{"formula": "KPuO2", "sg": "R-3m", "xc": "r2SCAN", "m_e* (∥ ab) [m₀]": 5.8, "effective mass of electrons along the crystallographic c axis [m₀]": 16}
{"formula": "CuInHfS4", "sg": "Imma", "case": "In-on-Cu antisite defect", "xc": "HSE06", "remark": "further charges may be stable", "(2+/+) thermodynamic transition level above the valence band edge [eV]": 1.26, "(2+/+) thermodynamic transition level below the conduction band edge [eV]": 0.04, "(+/0) thermodynamic transition level above the valence band edge [eV]": 1.29, "donor ionization energy (+/0) [eV]": 0.01}
{"formula": "Ni0.5Rh0.5Al", "sg": "Pm-3m", "case": "random alloy", "xc": "r2SCAN", "V/N [Å³/atom]": 13}
{"formula": "K3SbSe3S", "sg": "R3c", "case": "121Sb Mössbauer spectrum", "xc": "r²SCAN+rVV10", "Sb Mössbauer shift δ (w.r.t. InSb) [mm/s]": 1.93, "quadrupolar coupling constant at the Sb nucleus [mm/s]": 0.85, "EFG V_zz (Sb) [×10²¹ V/m²]": -1.93, "EFG asymmetry parameter η at the Sb site": 0.00}
{"formula": "Mn2Fe5AlB2", "sg": "P4/mbm", "xc": "r2SCAN", "Drude plasma frequency [eV]": 1.66, "rms Fermi velocity ⟨v_F²⟩^(1/2) [×10⁵ m/s]": 2.50, "ρλ [×10⁻¹⁶ Ω m²]": 47.0, "minimum plasma frequency [eV]": 1.26, "maximum plasma frequency [eV]": 1.82, "ρλ along the most favorable axis [×10⁻¹⁶ Ω m²]": 41.5}
{"formula": "hexagonal Al4SiC4", "case": "at 4.5 GPa", "xc": "PBEsol+D3(BJ)", "hole effective mass m_h* harmonically averaged over directions [m₀]": 1.096}
{"formula": "cubic perovskite BaVO3", "xc": "SCAN", "remark": "doubtful: it includes the strain energy of another functional's geometry", "formation energy per atom [eV atom⁻¹]": -3.0}
{"formula": "Zr2Pd2Au", "sg": "Cmcm", "case": "(0 0 1) surface plane, film thickness 4.9 Å", "xc": "HSE06", "density of states within about 0.2 eV of the Fermi energy [states/eV per atom]": 0.534}
{"formula": "Si", "sg": "Fd-3m", "case": "Se migration by the vacancy mechanism, diamond-cubic, on Si's site, paired with a vacancy of Si, charge +1, unpaired electrons: 1", "xc": "r2SCAN", "remark": "The lowest form's or the saddle's largest moves, in the smaller cell and then in HSE06, add up to over 0.8 Å, so HSE06's value is less sure", "E_mig for 3D diffusion [eV]": 1.97, "highest saddle-point energy for solute jumps [eV]": 1.31}
{"formula": "Ca2InGa", "sg": "P4/mmm", "xc": "r2SCAN", "width of the hyperbolic region [eV]": 0.00, "average interband ε₂ between 800 and 2500 nm": 17}
{"formula": "a-Ge28Sb27Te39Se6", "xc": "r²SCAN with HSE06's shift", "remark": "a learned potential made the glass; this method failed a lab check: Tauc gap, between like materials", "calculated Tauc gap [eV]": 0.513}
{"formula": "MoPt2Ni", "sg": "P4/mmm", "xc": "PBEsol", "v_L (polycrystal) [km s⁻¹]": 5.001, "polycrystalline transverse sound velocity [km s⁻¹]": 2.522, "θ_D from the mean sound velocity [K]": 349.4}
{"formula": "Na3SrEu2BiSb2", "sg": "Amm2", "xc": "HSE06", "calculated E_gap [eV]": 1.2}
{"formula": "CaAl2Si2", "sg": "P-3m1", "xc": "r2SCAN", "Ca 3d PDOS at E_F (states/eV/Ca atom)": 0.077, "Al 3p PDOS at E_F (states/eV/Al atom)": 0.035, "Si 3p PDOS at E_F (states/eV/Si atom)": 0.097}
{"formula": "Cs3RbCd2Sn2", "sg": "Pm", "xc": "r²SCAN + spin-orbit coupling", "valence-band spin splitting Δ_v [meV]": 3, "valence-band spin-splitting coefficient α [eV Å]": 0.08, "spin-splitting energy ΔE (CB) [meV]": 0.00, "spin-splitting coefficient α_CB [eV Å]": 0.08}
{"formula": "Hf6InBi", "sg": "Pm-3", "xc": "r2SCAN", "remark": "metallic, and in good metals electrons carry most of the heat", "K/μ": 3.35, "longitudinal sound velocity [km s⁻¹]": 3.43, "transverse sound velocity [km s⁻¹]": 1.58, "Debye sound velocity v_D [km s⁻¹]": 1.78, "Debye temperature [K]": 190, "minimum lattice thermal conductivity [W m⁻¹ K⁻¹]": 0.47}